Calculated properties

r2SCAN gives cubic Cs3InCl6 (space group #216) a volume of the conventional unit cell (Z = 8) of 2934 Å³.
PET-OMat-S (machine-learned potential) predicts that hexagonal molybdenum mononitride (MoN) (space group #194) has a unit cell volume of 80.72 Å³ and a number of atoms in the cell of 8.
r2SCAN+SOC predicts that WVSi4 (space group P4/nmm) has a cell volume (12 atoms) of 156.0 Å³.
vdW-DF-cx gives cubic lanthanum hexaboride (LaB6) (space group #221) a unit cell volume (Z = 1) of 71.26 Å³.
TM predicts that tetragonal AuIn2 (space group #140) has a unit cell volume (12 atoms) of 257.9 Å³ and a volume per atom of 21.50 Å³.
PET-MAD-S 1.6+D3(BJ) (machine-learned potential) gives PoSe2 (space group C2/m) a unit cell volume of 175.4 Å³, a number of atoms in the cell of 6 and a volume per atom of 29.23 Å³.
r2SCAN predicts that tetragonal Pt3Ga (space group #140) has a conventional cell volume (Z = 4) of 240.1 Å³.
PET-OMat-S (machine-learned potential) gives orthorhombic ordered Sn0.5Ge0.5O2 (space group #22) a cell volume of 301.3 Å³ and a number of atoms in the cell of 24.
rVV10 predicts that orthorhombic Ni2S (space group #63) has a unit cell volume (12 atoms) of 177.0 Å³ and a volume per atom of 14.75 Å³.
r2SCAN predicts that tetragonal Ru4Zn3Sn (space group #139) has a unit cell volume of 226.5 Å³ and a number of atoms in the cell of 16.
PBEsol predicts that tetragonal KPt2P2 (space group #139) has a unit cell volume of 212.0 Å³ and a number of atoms in the cell of 10.
r2SCAN gives RbAuO (space group I4/mmm) a volume of the conventional unit cell of 578.0 Å³ and a number of atoms in the cell of 24.
rMS-RPBEl predicts that hexagonal HfTiP (space group #189) has a cell volume V of 144.0 Å³ and a number of atoms in the cell of 9.
TM predicts that orthorhombic MgIrLiZn (space group #22) has a unit cell volume (Z = 4) of 221.8 Å³.
MACE-MPA-0 (machine-learned potential) gives MoNi (space group Pmma) a unit cell volume (4 atoms) of 52.58 Å³.
HSEsol gives tetragonal AuAlTi2O6 (space group #123) a unit cell volume (10 atoms) of 106.4 Å³.
r2SCAN gives hexagonal Ti4AlSn2N2 (space group #187) a conventional cell volume of 135.2 Å³ and a number of formula units Z of 1.
PBEsol predicts that Au2AgZn (space group P4/mmm) has a cell volume (Z = 1) of 64.20 Å³.
HISS gives tetragonal YScSbAsO8 (space group #119) a unit cell volume (24 atoms) of 308.2 Å³.
r2SCAN predicts that orthorhombic NbMo4Si (space group #38) has a unit-cell volume of 184.9 Å³ and a number of formula units Z of 2.
PBEsol predicts that beta1-trinickel silicide has a volume of the unit cell (Z = 1) of 41.66 Å³.
r2SCAN gives orthorhombic Ge3O4 (space group #55) a unit cell volume (14 atoms) of 181.1 Å³.
PBE predicts that monoclinic YScSi2O7 (space group #5) has a volume of the conventional unit cell (22 atoms) of 273.9 Å³.
r2SCAN predicts that Hf2WMo3N6 (space group P3m1) has a volume of the unit cell of 127.3 Å³, a number of formula units Z of 1 and a volume per atom of 10.61 Å³.